Q: What does PET-OMAD-S (machine-learned potential) give for α-moly disilicide?
A: The volume of the conventional unit cell (6 atoms) is 79.64 Å³.

Q: What does r²SCAN give for MgSr<sub>2</sub>H<sub>6</sub> in P-3m1?
A: The unit-cell volume (9 atoms) is 108.5 Å³ and the volume per atom is 12.06 Å³.

Q: What does PBE+D3(BJ) give for Ga<sub>8</sub>P<sub>7</sub>Sb in Cm?
A: The cell volume V (32 atoms) is 688.9 Å³ and the volume per atom is 21.53 Å³.

Task: estimate the GGA-PBEsol result for Sc2MnZrO6 in R3.
Answer: cell volume (hexagonal axes, Z = 3) 353.0 Å³

Q: What does GGA-PBEsol give for CsCl-type ZnSc?
A: The volume of the unit cell (2 atoms) is 36.03 Å³.

Task: estimate the SevenNet-0 (machine-learned potential) result for Cr<sub>2</sub>Te<sub>3</sub>Se in P2<sub>1</sub>.
Answer: conventional cell volume 276.2 Å³, number of formula units Z 2 and volume per atom 23.01 Å³

Q: What does PET-MAD-S 1.6 (machine-learned potential) give for hcp calcium metal in P6<sub>3</sub>/mmc?
A: The volume of the conventional unit cell (2 atoms) is 87.00 Å³ and the volume per atom is 43.50 Å³.

Q: What does r²SCAN+rVV10 give for GaZn<sub>2</sub>LiSe<sub>4</sub> in I-42m?
A: The unit cell volume (Z = 2) is 362.1 Å³.

Task: estimate the r²SCAN result for CsTlSnO3 in C2/c.
Answer: cell volume (Z = 4) 531.6 Å³ and volume per atom 22.15 Å³

Q: What does MACE-MPA-0 (machine-learned potential) give for Nb2Ir6AlSi3 in I4mm?
A: The unit cell volume is 337.9 Å³, the number of atoms in the cell is 24 and the volume per atom is 14.08 Å³.

Q: What does rVV10 give for Nowotny–Juza lithium zinc phosphide?
A: The unit-cell volume is 192.6 Å³ and the number of formula units Z is 4.

Task: estimate the r²SCAN result for Cr<sub>5</sub>Mg<sub>2</sub>C<sub>3</sub> in P2<sub>1</sub>/m.
Answer: unit cell volume (Z = 8) 938.4 Å³ and volume per atom 11.73 Å³